Computed values

Q: What does DFT-HSE06 give for Ti2WIn (P4/mmm)?
A: The cell volume (4 atoms) is 69.18 Å³ and the volume per atom is 17.30 Å³.

Task: estimate the r²SCAN+U result for Mg8V5O16 (P1).
Answer: cell volume (Z = 1) 294.1 Å³

Q: What does DFT (LDA) give for hexagonal ordered Sn₀.₂₅Si₀.₇₅ (P6̄m2, No. 187)?
A: The cell volume is 180.2 Å³ and the number of atoms in the cell is 8.

Q: What does DFT-r2SCAN give for orthorhombic AgCuS (silver copper sulfide) (Pnma, No. 62)?
A: The cell volume (12 atoms) is 213.3 Å³.

Q: What does DFT-r2SCAN give for Au3SbS3 (R3c)?
A: The cell volume (hexagonal axes, Z = 6) is 962.6 Å³ and the volume per atom is 22.92 Å³.

Q: What does DFT-PBEsol give for tetragonal TiTaWCo₉ (P4mm, No. 99)?
A: The cell volume is 134.6 Å³ and the number of atoms in the cell is 12.

Q: What does r²SCAN+rVV10 give for hexagonal CsPd₂Pb₃ (P6̄m2, No. 187)?
A: The cell volume (Z = 1) is 170.1 Å³ and the volume per atom is 28.35 Å³.

Task: estimate the SevenNet-l3i5 (machine-learned potential) result for monoclinic HfTi₂GeO₈ (Pm, No. 6).
Answer: cell volume 211.2 Å³ and number of formula units Z 1

Task: estimate the PBE+U result for monoclinic AgMnOF₃ (P2₁, No. 4).
Answer: cell volume 160.0 Å³, number of atoms in the cell 12 and volume per atom 13.33 Å³

Task: estimate the Stillinger-Weber (force field) result for monoclinic Cd₂Zn₂SeS₃ (C2, No. 5).
Answer: cell volume 368.3 Å³ and number of formula units Z 2

Q: What does PET-MAD-S 1.6 (machine-learned potential) give for VWC2 (Pmm2)?
A: The cell volume (4 atoms) is 39.43 Å³ and the volume per atom is 9.857 Å³.

Task: estimate the DFT-r2SCAN result for monoclinic SrSb₂O₆ (strontium metaantimonate) (C2/m, No. 12).
Answer: cell volume 270.8 Å³, number of formula units Z 2 and volume per atom 15.05 Å³

Q: What does PET-MAD-S 1.6 (machine-learned potential) give for tetragonal Pb₂CdSnS₄ (I4/mmm, No. 139)?
A: The cell volume is 792.3 Å³ and the number of formula units Z is 4.

Q: What does DFT-r2SCAN give for rhombohedral potassium niobate (R3m, No. 160)?
A: The cell volume (hexagonal axes, 15 atoms) is 195.2 Å³.

Q: What does DFT-PBEsol give for AgZnTe2 (I-42d)?
A: The cell volume is 461.0 Å³ and the number of formula units Z is 4.

Q: What does MACE-MPA-0 (machine-learned potential) give for AgCd2GaS4 (I-42m)?
A: The cell volume is 388.6 Å³ and the number of atoms in the cell is 16.

Q: What does DFT-HSE06 give for monoclinic SnGe₂Te₃ (Cm, No. 8)?
A: The cell volume is 354.8 Å³ and the number of atoms in the cell is 12.

Task: estimate the PET-OMat-S (machine-learned potential) result for Sc2Ag2Al (Cmmm).
Answer: cell volume (10 atoms) 195.6 Å³

Q: What does DFT-PBEsol give for hexagonal ordered Rb₀.₅K₀.₅Ba₃ (P6̄m2, No. 187)?
A: The cell volume (8 atoms) is 503.4 Å³.

Task: estimate the DFT-r2SCAN result for rhombohedral Ni₉Zn₂Ga₆Al (R3̄, No. 148).
Answer: cell volume (hexagonal axes) 637.2 Å³, number of atoms in the cell 54 and volume per atom 11.80 Å³

Task: estimate the DFT-r2SCAN result for tetragonal ordered Cs₁.₅Rb₀.₅Te (P4̄m2, No. 115).
Answer: cell volume (6 atoms) 349.6 Å³

Task: estimate the DFT-PBEsol result for B2 ScIr.
Answer: cell volume (Z = 1) 32.50 Å³

Task: estimate the DFT-PBE result for cubic In₂Cu (Fm3̄m, No. 225).
Answer: cell volume (12 atoms) 262.8 Å³ and volume per atom 21.90 Å³

Task: estimate the AM05 result for tetragonal Cu₂In (I4/mmm, No. 139).
Answer: cell volume 86.55 Å³, number of formula units Z 2 and volume per atom 14.42 Å³